[CHGNet 0.3.0 (machine-learned potential)] Al₅CuCo₄ [R-3m, no. 166], under biaxial strain of +1% in the (0001) plane: strain energy = 1.944 meV per atom, average in-plane stress (σ_xx + σ_yy)/2 (tensile > 0) = 2.616 GPa
[r2SCAN meta-GGA] Pb₇SSe₅Te [R3m, no. 160], +3% axial strain in the [0001] direction: strain energy = 4.097 meV per atom, applied uniaxial stress (σ > 0 for tension) = 1.514 GPa
[LAK] AlInO₃ [R3m, no. 160], under biaxial strain of -2.4% in the (11-20) plane: strain energy = 13.85 meV per atom, average in-plane stress (σ_xx + σ_yy)/2 (tensile > 0) = -7.923 GPa
[HSE06 hybrid DFT] Ge13C [I-4m2], +1% biaxial strain in the (001) plane: strain energy = 1.992 meV per atom, average in-plane stress (σ_xx + σ_yy)/2 (tensile > 0) = 1.486 GPa
[r2SCAN meta-GGA] Al₃InSc₂N₆ [P-3m1, no. 164], under biaxial strain of +1.6% in the (0001) plane: strain energy = 8.574 meV per atom, average in-plane stress (σ_xx + σ_yy)/2 (tensile > 0) = 8.599 GPa
[DFT-LDA] RbPBr₆ [C2/m, no. 12], under biaxial strain of +3% in the (001) plane: strain energy = 3.143 meV per atom, average in-plane stress (σ_xx + σ_yy)/2 (tensile > 0) = 0.518 GPa
[PET-OMat-S+D3(BJ) (machine-learned potential)] MnCa₂SbO₆ [C2/m, no. 12], under +3.6% shear between [001] and [010] (remark: not the ground state): strain energy = 3.608 meV per atom, shearing stress = 2.606 GPa
[DFT (PBEsol)] AuAg₂Na₃F₆ [C2/m, no. 12], under biaxial strain of +0.8% in the (001) plane: strain energy = 0.278 meV per atom, average in-plane stress (σ_xx + σ_yy)/2 (tensile > 0) = 0.369 GPa
[r2SCAN+D3(BJ)-ATM] cubic NbKO₃, under uniaxial strain of +1% in the [001] direction, other dimensions fixed: strain energy = 1.655 meV per atom, applied uniaxial stress (σ > 0 for tension) = 4.104 GPa
[DFT (PBEsol)] tetragonal SiS₂ [I-42d, no. 122], under biaxial strain of -1.6% in the (001) plane: strain energy = 0.870 meV per atom, average in-plane stress (σ_xx + σ_yy)/2 (tensile > 0) = -0.345 GPa
[WC] periclase (MgO), +0.5% axial strain in the [111] direction: strain energy = 0.246 meV per atom, applied uniaxial stress (σ > 0 for tension) = 1.677 GPa
[PET-OMAD-S (machine-learned potential)] InRh₆Ir [P4/mmm, no. 123], +1.5% axial strain in the [001] direction: strain energy = 2.444 meV per atom, applied uniaxial stress (σ > 0 for tension) = 3.714 GPa